According to r2SCAN+rVV10 shifted to the HSE06 gap, Bi3InS6 [P2_1/m] has a calculated E_onset − E_g of 0.30 eV, a direct absorption edge (α = 10 μm⁻¹) of 2.62 eV, a direct absorption coefficient at 589 nm of 1.9 per μm and an ideal solar cell efficiency for a 0.5 μm thick absorber with direct absorption only of 23.6 %.

In experiments on ZnGeAs2 (I-42d), the band gap is 1.16 eV (thermal gap, extrapolated to 0 K, conductivity). At the LC-ωPBE level, chalcopyrite zinc germanium arsenide (on the r2SCAN structure) shows a calculated E_g of 5.23 eV.